DFT results

[LDA] alpha-SnS [Pnma]: conventional cell volume (Z = 4) = 184.3 Å³, volume per atom = 23.04 Å³
[r2SCAN+U] CoRuO₄ [I4₁md]: conventional cell volume (Z = 4) = 229.2 Å³
[PET-OMAD-S (machine-learned potential)] NaLiNb₂O₆ [R3]: conventional cell volume (hexagonal axes) = 341.8 Å³, number of formula units Z = 3
[PBE] MoAg [P6̄m2]: conventional cell volume = 33.38 Å³, number of atoms in the cell = 2